{"compound": "Bi3Ga5O12", "space_group": "Ia-3d", "system": "Mg interstitial", "method": "the study of a defect (r2SCAN, against HSE06's band edges)", "defect formation energy at mid-gap under the most favorable growth conditions [eV]": 3.77, "formation energy of the interstitial with the Fermi level at midgap, referenced to the pure element [eV]": -0.25}
{"compound": "CdZn4Te5", "space_group": "P3m1", "system": "Sb on the Te site", "method": "the study of a defect (r2SCAN+rVV10, against HSE06's band edges, with one trapped carrier's self-interaction removed)", "defect formation energy at mid-gap under the most favorable growth conditions [eV]": 0.52}
{"compound": "TaBO4 (tantalum orthoborate)", "space_group": "I41/a", "system": "F interstitial", "method": "the study of a defect (r2SCAN, against HSE06's band edges)", "defect formation energy at mid-gap under the most favorable growth conditions [eV]": 5.78, "E_f(F_i) at EF = E_VBM + Eg/2 with μ_F at its elemental value [eV]": 2.91}
{"compound": "Ag2CuPTe4", "space_group": "I-4", "system": "Mg interstitial", "method": "the study of a defect (r2SCAN+rVV10, against HSE06's band edges)", "defect formation energy at mid-gap under the most favorable growth conditions [eV]": 1.69, "formation energy of the interstitial with the Fermi level at midgap, referenced to the pure element [eV]": -0.46}